{"formula": "Ti3Pt2Si3", "sg": "Cmcm", "xc": "r2SCAN", "E_above_hull [meV/atom]": 68, "E_coh per atom [eV per atom]": 5.86, "DOS at EF [per eV per atom]": 0.56, "band value of the electronic specific heat coefficient [mJ/(mol K²)]": 10.48, "density [g/cm³]": 8.53, "formation enthalpy with spin-orbit coupling [eV per atom]": -0.926}
{"formula": "strontium gallium germanide Sr2GaGe", "sg": "#38", "xc": "r2SCAN", "E_above_hull [meV/atom]": 15, "E_coh per atom [eV per atom]": 3.22, "DOS at EF [per eV per atom]": 0.34, "band value of the electronic specific heat coefficient [mJ/(mol K²)]": 3.20, "density [g/cm³]": 4.42}
{"formula": "calcium rhodium gallium germanide CaRhGaGe2", "sg": "#119", "xc": "r2SCAN", "E_above_hull [meV/atom]": 101, "E_coh per atom [eV per atom]": 4.17, "DOS at EF [per eV per atom]": 0.31, "band value of the electronic specific heat coefficient [mJ/(mol K²)]": 3.70, "density [g/cm³]": 6.52}
{"formula": "cesium sodium mercury fluoride CsNa4Hg3F12", "sg": "#204", "xc": "r2SCAN", "E_above_hull [meV/atom]": 20, "E_coh per atom [eV per atom]": 3.08, "DOS at EF [per eV per atom]": 0.76, "band value of the electronic specific heat coefficient [mJ/(mol K²)]": 36.0, "density [g/cm³]": 5.85, "formation enthalpy with spin-orbit coupling [eV per atom]": -2.230}
{"formula": "CeScSi-type GdTiGe", "xc": "r2SCAN", "E_above_hull [meV/atom]": 0.0, "E_coh per atom [eV per atom]": 5.00, "DOS at EF [per eV per atom]": 0.32, "band value of the electronic specific heat coefficient [mJ/(mol K²)]": 2.28, "density [g/cm³]": 7.15}
{"formula": "Sc6C2PS3", "sg": "C2/m", "xc": "r2SCAN", "E_above_hull [meV/atom]": 16, "E_coh per atom [eV per atom]": 5.98, "DOS at EF [per eV per atom]": 0.18, "band value of the electronic specific heat coefficient [mJ/(mol K²)]": 5.2, "density [g/cm³]": 3.58}
{"formula": "CoPtS4", "sg": "P2/m", "xc": "r2SCAN+rVV10", "E_above_hull [meV/atom]": 69, "E_coh per atom [eV per atom]": 4.31, "DOS at EF [per eV per atom]": 0.24, "band value of the electronic specific heat coefficient [mJ/(mol K²)]": 3.42, "density [g/cm³]": 6.48, "formation enthalpy with spin-orbit coupling [eV per atom]": -0.406}
{"formula": "Ba4Bi3FeO12", "sg": "Im-3m", "xc": "r2SCAN+U", "E_above_hull [meV/atom]": 31, "DOS at EF [per eV per atom]": 0.11, "band value of the electronic specific heat coefficient [mJ/(mol K²)]": 5.2, "density [g/cm³]": 7.67, "formation enthalpy with spin-orbit coupling [eV per atom]": -2.027}
{"formula": "zirconium tantalum boride ZrTa2B6", "sg": "#191", "xc": "r2SCAN", "E_above_hull [meV/atom]": 38, "E_coh per atom [eV per atom]": 7.34, "DOS at EF [per eV per atom]": 0.24, "band value of the electronic specific heat coefficient [mJ/(mol K²)]": 5.04, "density [g/cm³]": 10.11, "formation enthalpy with spin-orbit coupling [eV per atom]": -0.808}
{"formula": "Fe2CuZn", "sg": "Cmm2", "xc": "r2SCAN", "E_above_hull [meV/atom]": 67, "E_coh per atom [eV per atom]": 3.66, "DOS at EF [per eV per atom]": 0.39, "band value of the electronic specific heat coefficient [mJ/(mol K²)]": 3.64, "density [g/cm³]": 8.20}
{"formula": "Ca-Mg-In compound Ca4MgIn", "sg": "#12", "xc": "r2SCAN", "E_above_hull [meV/atom]": 52, "E_coh per atom [eV per atom]": 2.31, "DOS at EF [per eV per atom]": 0.69, "band value of the electronic specific heat coefficient [mJ/(mol K²)]": 9.78, "density [g/cm³]": 2.44}
{"formula": "Ti-Pt-Al compound Ti4Pt5Al", "sg": "#123", "xc": "r2SCAN", "E_above_hull [meV/atom]": 107, "E_coh per atom [eV per atom]": 5.99, "DOS at EF [per eV per atom]": 0.70, "band value of the electronic specific heat coefficient [mJ/(mol K²)]": 16.6, "density [g/cm³]": 12.77, "formation enthalpy with spin-orbit coupling [eV per atom]": -0.905}